Computed values

With hybrid DFT (HSE06), we obtain for Zn3CdGa2P2N8 [P1] a unit cell volume of 176.8 Å³ and a number of atoms in the cell of 16.
With DFT (r2SCAN), we obtain for Sr2In3Ga5 [P-4m2] a unit cell volume of 241.5 Å³ and a number of formula units Z of 1.